orthorhombic AgNa2As (#63), negative charge carriers (e⁻) by HSE06 + SOC → Seebeck coefficient at 600 K and a carrier concentration of 1e+18 cm⁻³ -534 μV/K, Seebeck coefficient at 600 K and a carrier concentration of 1e+19 cm⁻³ -338 μV/K, Seebeck coefficient at 600 K and a carrier concentration of 1e+20 cm⁻³ -164 μV/K, Seebeck coefficient at 600 K and a carrier concentration of 1e+21 cm⁻³ -59 μV/K
zinc-blende Si0.5Ge0.5, hydrogen at an interstitial site adjacent to a gallium substitutional on silicon (H_i–Ga_Si), modeled as an ordered alloy by DFT-r2SCAN → metastable ε(-1/-2) − Ev 0.39 eV
FrHF2 (I4/mcm) by DFT-r2SCAN → per-atom electron population of the occupied H(1s) states 0.3, hydrogen 1s band centre (filled states only, valence band top at zero) -4.83 eV, per-atom electron population of the occupied F(2p) states 5.7, fluorine 2p band centre (filled states only, valence band top at zero) -1.06 eV
tetragonal Ru3WTa4 (#123) by DFT-PBEsol → lowest ω_opt(Γ) (< 0 if imaginary) 61.98 cm⁻¹
rhombohedral In2ScS4 (#166) by r2SCAN+rVV10 → theoretical density 3.98 g cm⁻³, decomposition energy ΔEd (compound minus competing phases) 133 meV atom⁻¹, cohesive energy of the solid 4.25 eV per atom, DOS at the Fermi level 0.48 per eV per atom
TaTiSi (Cmcm) by DFT-PBEsol → near-Fermi-level density of states (DOS, window half-width ≈ 0.2 eV) 0.814 states/eV per atom, Hill-averaged shear modulus GH 92.93 GPa, Hill-averaged Young's modulus 238.9 GPa, direction-averaged Drude plasma frequency 3.122 eV, ρ × λ (directional average) 15.05 10⁻¹⁶ Ω m², Poisson's ratio (Voigt–Reuss–Hill average) 0.286
rhodonite (MnSiO3), T/K = 600 by r2SCAN+U → phononic part of the thermal conductivity for heat flow along the crystallographic a axis 1.4 W m⁻¹ K⁻¹, b-axis lattice thermal conductivity 1.5 W m⁻¹ K⁻¹, phonon thermal conductivity parallel to c 1.7 W m⁻¹ K⁻¹
CaPd2Ga3 (P6/mmm) by DFT-r2SCAN → ratio of absorption cross-section to particle volume for a small sphere suspended in water at wavelengths of 400 to 700 nm 28 μm²/μm³, ratio of absorption cross-section to particle volume for a small sphere suspended in water at wavelengths of 700 to 1350 nm 4.5 μm²/μm³